Simulation summary

formula	symmetry	case	method	remark	result
C10H22Cl2CuN2	C2	-	r2SCAN+rVV10	-	elastic stiffness C46 0.0 GPa
Zn4FeTi5	P4/mmm	-	DFT (r2SCAN)	-	average QTAIM charge of Ti 1.14 e; average QTAIM charge of Fe -1.36 e; average QTAIM charge of Zn -1.08 e
Sr6SSe3Te2	C2/m	-	vdW-DF-C09	doubtful	electron band mass 0.36 m₀
RbBSe3	P21/c	missing rubidium atom, under the most favorable growth conditions for the defect	r2SCAN+rVV10 with HSE06 band edges	further charges may be stable	formation energy (charge 0, Fermi level at VBM) 0.84 eV; formation energy (charge -1, Fermi level at VBM) 1.39 eV
ZnIrNb	Cmcm	-	DFT (r2SCAN)	-	calculated electronic band gap 0.00 eV
parabrandtite (Ca2Mn(AsO4)2·2H2O)	-	-	hybrid DFT (HSE06)	-	largest unsigned sphere-projected magnetic moment among manganese sites 4.24 μ_B
Sr2Pt3CuGe4	P-4m2	-	DFT (r2SCAN)	-	L* 81; CIELAB red-green coordinate a* 2; CIELAB b* 11; metric chroma C*ab 11
(101) Pt2CaSi2 surface	P4/nmm	terminated by a half layer of Ca over PtSi	DFT (r2SCAN)	-	displacement of surface calcium atoms away from the middle of the slab -0.28 angstrom
RhY2Si3	Fmmm	-	DFT (r2SCAN)	-	average interband ε₂ between 800 and 2500 nm 25
La2Ni2Ga	Immm	-	DFT (r2SCAN)	-	enthalpy of formation -0.45 eV atom⁻¹
Cu2Pd5Ca2Ge	P4/mbm	-	DFT (r2SCAN)	-	average atomic basin volume of calcium from Bader analysis 12.5 Å³; average atomic basin volume of palladium from Bader analysis 19.6 Å³; average atomic basin volume of copper from Bader analysis 12.8 Å³; average atomic basin volume of germanium from Bader analysis 17.2 Å³
RhSc3Si3	Pnma	-	DFT (r2SCAN)	-	first-neighbor distance r(Rh–Si) 2.38 angstrom; Si–Si nearest-neighbor distance 2.41 angstrom; first-neighbor distance r(Sc–Si) 2.70 angstrom
NpCl2F5	P-1	-	r2SCAN+rVV10	-	valence-band separation Ev1 − Ev2 within the VBM spin channel 0.14 eV
NdCs3Sb2O6	P-3m1	-	r2SCAN shifted to the HSE06 gap	-	n⊥c (λ = 589 nm) 1.96; index of refraction along c at a wavelength of 589 nm 1.88
CsCrVCl6	P312	-	PET-OMat-S (machine-learned potential)	-	lowest q = 0 optical phonon frequency ν_opt (minus sign if imaginary) 40.70 1/cm
Y5ScMg6	Cmmm	-	DFT (r2SCAN)	-	magnetic polarization J 0.011 T; spin polarization ratio at the Fermi level -3 %
NiSi0.5Ge0.5(010)/Si0.5Ge0.5(001) interface with interstitial Cl	-	impurity sheet density 1.62×10¹⁴ cm⁻²	hybrid DFT (HSE06)	a lone dopant may differ; an idealized interface; the same calculation in r2SCAN failed its lab check	Schottky barrier height for electrons 0.52 eV; p-type SBH 0.40 eV
C12H28N2O4Pd	P-1	-	r2SCAN+rVV10	-	per-atom electron population of the occupied N(2p) states 3.8; occupied N 2p band center relative to the valence band maximum -5.37 eV; per-atom electron population of the occupied H(1s) states 0.7; occupied H 1s band center relative to the valence band maximum -5.06 eV; per-atom electron population of the occupied Pd(4d) states 8.7; occupied Pd 4d band center relative to the valence band maximum -1.06 eV
tetragonal Nb5Ge3	-	-	DFT (r2SCAN)	-	per-atom electron population of the occupied Nb(4d) states 4.3; occupied Nb 4d band center relative to the Fermi level -2.33 eV; per-atom electron population of the occupied Ge(4s) states 1.2; occupied Ge 4s band center relative to the Fermi level -9.54 eV; per-atom electron population of the occupied Ge(4p) states 2.8; occupied Ge 4p band center relative to the Fermi level -3.69 eV
NiZrHfSi3	Amm2	fixed HfTiNiSi3 cell	SCAN	-	density of electronic states g(E) within roughly 0.2 eV on either side of the Fermi level 0.506 states/eV per atom
GaNaGeO4	I-4	-	RPA@r2SCAN	-	enthalpy of formation -2.04 eV atom⁻¹
FeCoPt	I4mm	-	DFT (r2SCAN)	-	G 78.9 GPa; modulus of elasticity in tension 211 GPa; ν 0.33; calculated density 13.3 g/cm³; bulk modulus of elasticity 212 GPa; universal anisotropy index A^U 2.2
BeCo2Ti	Fm-3m	double counting: fixed, bands: r2scan, kelvin: 600	r2SCAN+DMFT at 600 K with a fixed double counting	-	percentage of magnetic-ion-derived states at the poorer edge of the DMFT gap Eg, reported as 0 if Eg is zero or set by a wide band 0.00 %
RhPt2Zn3	P4/mmm	-	DFT (r2SCAN)	-	bulk elastic modulus 199 GPa